Q: What does r²SCAN+rVV10 give for SrPb2SnCl8 in Pmmm?
A: The energy above the hull (EAH) is 39 meV atom⁻¹, the atomization energy per atom is 3.58 eV/atom, the D_calc is 4.51 g/cm³ and the E_form (SOC) is -1.674 eV/atom.

Q: What does DFT (r2SCAN) give for the (210) face of BaReO₃ in Pm-3m, #221?
A: The specific surface energy is 1.4 J/m².

Task: estimate the r²SCAN+rVV10 result for C₁₀H₈AgClN₂ in C2/c, #15.
Answer: out-of-plane distance between a layer's outermost nuclei 5.35 Å, interlayer distance in the bulk crystal 6.66 Å and shortest interatomic distance between layers 2.80 Å

Task: estimate the DFT (r2SCAN) result for Ca₂Bi₂O₅ in P-1, #2.
Answer: C24 12.4 GPa, C25 3.4 GPa, C26 11.4 GPa, C34 8.5 GPa, C35 3.5 GPa and C36 0.2 GPa

Task: estimate the r²SCAN + SOC result for p-type conduction in monoclinic InSe.
Answer: (PF/τ)_max (300 K, abs(S) ≥ 100 μV/K) 6.9 ×10¹⁰ W/(m K² s) and (PF/τ)_max (600 K, abs(S) ≥ 100 μV/K) 26 ×10¹⁰ W/(m K² s)

Q: What does r²SCAN+rVV10 give for C₁₃H₁₂N₂O₄ in P2₁, #4?
A: The hole eff. mass (a direction) is 3.8 m_e and the m*_h,b is 21 m_e.

Q: What does r²SCAN+U give for RbNaNpCl₅ in C2/c, #15?
A: The saturation magnetic polarisation J_s is 0.17 T.

Q: What does r²SCAN+rVV10 give for CaSb₂O₆ (10-11) covered by Ag₂ZnSiO₄ (010)?
A: The work of separation per unit area is 1.19 J/m², the shortest interatomic distance across the interface is 1.99 Å and the interface dipole is -0.64 eV.

Q: What does DFT (r2SCAN) give for Nb₂V₂W₃ in C2/m, #12 (remark: metallic, and in good metals electrons carry most of the heat)?
A: The B/G is 3.68, the longitudinal acoustic velocity is 4.99 km s⁻¹, the shear wave velocity is 2.23 km s⁻¹, the average elastic wave velocity v_m is 2.51 km s⁻¹, the Debye temperature θ_D is 299 K and the κ_L,min is 0.84 W/mK.

Q: What does r²SCAN+rVV10 give for Bi₂Te₃ (0001) covered by Pr₂O₂S (0001)?
A: The work of separation per unit area is 0.29 J/m², the shortest interatomic distance across the interface is 3.25 Å and the interface dipole is 0.05 eV.

Q: What does DFT (r2SCAN) give for TaO(PO4) in P4/n?
A: The F_vib(50 K) is 91 meV atom⁻¹, the F_vib(100 K) is 90 meV atom⁻¹, the F_vib(200 K) is 83 meV atom⁻¹, the F_vib(298 K) is 69 meV atom⁻¹, the F_vib(600 K) is -4 meV atom⁻¹ and the F_vib(1000 K) is -151 meV atom⁻¹.

Task: estimate the r²SCAN+rVV10 result for the (30-2) face of Be₅Te₃Se₂ in C2, #5.
Answer: specific surface energy 0.6 J/m²